Computed values

quadruple perovskite Ru4Cu3LaO12 | r2SCAN | lattice vibrational entropy at 50 K: 16 J/(mol K) | lattice vibrational entropy at 100 K: 80 J/(mol K) | lattice vibrational entropy at 200 K: 238 J/(mol K) | lattice vibrational entropy at 298 K: 380 J/(mol K) | lattice vibrational entropy at 600 K: 684 J/(mol K) | lattice vibrational entropy at 1000 K: 928 J/(mol K)
W2VC2 (space group Immm) | PBEsol+DMFT | Sommerfeld constant: 5.475 mJ/(mol K²)
NbNiON (space group P4/nmm) | r2SCAN | energy above the ground-state hull: 659 meV per atom | cohesive energy per atom: 5.51 eV per atom | N(E_F): 0.36 per eV per atom | unrenormalised electronic heat capacity coefficient: 3.40 mJ/(mol K²) | density ρ: 8.03 g/cm3
Zr3Ti2Cu (space group P4/mmm) | PBEsol+DMFT | Sommerfeld constant: 20.370 mJ/(mol K²)
CeCr2Al20 (space group Fd-3m) | r2SCAN | lattice vibrational entropy at 50 K: 25 J/(mol K) | lattice vibrational entropy at 100 K: 133 J/(mol K) | lattice vibrational entropy at 200 K: 380 J/(mol K) | lattice vibrational entropy at 298 K: 573 J/(mol K) | lattice vibrational entropy at 600 K: 948 J/(mol K) | lattice vibrational entropy at 1000 K: 1235 J/(mol K)
PtRhTi2 (space group P4/mmm) | PBEsol+DMFT | Sommerfeld constant: 14.068 mJ/(mol K²)
Bi2InPd7Te2 (space group I4/mmm) | r2SCAN | energy above the ground-state hull: 64 meV per atom | cohesive energy per atom: 3.69 eV per atom | N(E_F): 0.35 per eV per atom | unrenormalised electronic heat capacity coefficient: 10.0 mJ/(mol K²) | density ρ: 10 g/cm3 | formation energy E_f calculated with spin–orbit coupling (SOC): -0.325 eV per atom
SbTeSe (space group C2/m) | r2SCAN+rVV10 | energy above the ground-state hull: 48 meV per atom | cohesive energy per atom: 2.82 eV per atom | N(E_F): 0.019 per eV per atom | unrenormalised electronic heat capacity coefficient: 0.15 mJ/(mol K²) | density ρ: 5.96 g/cm3 | formation energy E_f calculated with spin–orbit coupling (SOC): -0.146 eV per atom
ZnRhIrTa (space group I-4m2), +1.5% uniaxial strain along [001] | PBEsol+DMFT | Sommerfeld constant: 2.948 mJ/(mol K²)
Pt4RhFe (space group P-1) | r2SCAN | energy above the ground-state hull: 66 meV per atom | cohesive energy per atom: 5.62 eV per atom | N(E_F): 0.81 per eV per atom | unrenormalised electronic heat capacity coefficient: 11.52 mJ/(mol K²) | density ρ: 17.61 g/cm3 | formation energy E_f calculated with spin–orbit coupling (SOC): -0.136 eV per atom
NbNiRuRh (space group Pmmm) | r2SCAN | energy above the ground-state hull: 14 meV per atom | cohesive energy per atom: 6.04 eV per atom | N(E_F): 0.76 per eV per atom | unrenormalised electronic heat capacity coefficient: 7.16 mJ/(mol K²) | density ρ: 10.77 g/cm3
Y4ZnSe2 (space group C2/m) | r2SCAN+rVV10 | energy above the ground-state hull: 106 meV per atom | cohesive energy per atom: 4.70 eV per atom | N(E_F): 0.60 per eV per atom | unrenormalised electronic heat capacity coefficient: 9.94 mJ/(mol K²) | density ρ: 5.31 g/cm3
Y5N (space group R-3m) | a learned potential, harmonic, at constant volume, without any electrons' part, on a structure that the potential relaxed and DFT didn't | MLIP harmonic C_V(298 K): 139.8 J/(mol K)
Cr3Ta2Si (space group R-3m) | r2SCAN | energy above the ground-state hull: 41 meV per atom | cohesive energy per atom: 5.44 eV per atom | N(E_F): 0.33 per eV per atom | unrenormalised electronic heat capacity coefficient: 4.62 mJ/(mol K²) | density ρ: 11.12 g/cm3 | formation energy E_f calculated with spin–orbit coupling (SOC): -0.269 eV per atom
SnAuY2 (space group P21/m) | r2SCAN | energy above the ground-state hull: 25 meV per atom | cohesive energy per atom: 4.63 eV per atom | N(E_F): 0.77 per eV per atom | unrenormalised electronic heat capacity coefficient: 7.28 mJ/(mol K²) | density ρ: 7.87 g/cm3 | formation energy E_f calculated with spin–orbit coupling (SOC): -0.922 eV per atom
In2Zn3Y3 (space group Cmcm) | r2SCAN | energy above the ground-state hull: 56 meV per atom | cohesive energy per atom: 3.19 eV per atom | N(E_F): 0.61 per eV per atom | unrenormalised electronic heat capacity coefficient: 11.52 mJ/(mol K²) | density ρ: 6.30 g/cm3